vdW-DF-C09 gives Co2Pt2Al [C2/m, #12] a density of states within about 0.2 eV of the Fermi level of 0.967 states/eV per atom, a spin polarisation near the Fermi level of -51.08 % and a largest spin moment on one atom of 1.447 μB.